Q: What does DFT (r2SCAN) give for TmCuAs2 (space group P4/nmm)?
A: The superconducting transition temperature for μ* = 0.10 without 4f moments is 0.95 K and the superconducting transition temperature for μ* = 0.16 without 4f moments is 0.20 K.